Calculated properties

r2SCAN run on MnSr2O3 in #15, ε_biax = -1% in the (001) plane (remark: not the ground state) finished: distance from Sr to its farthest first-shell neighbor = 2.793 Å, relative change in the (001) interplanar spacing = 0.894 %